Simulation summary

Within LDA (VWN), PtCo₃N in Pm-3m, no. 221 is found to have a magnetic moment per atom of 0.99 Bohr magnetons per atom.
Within MVS, Mn2CoMg in F-43m (remark: not the ground state) is found to have a magnetic moment per atom of 2.07 Bohr magnetons per atom.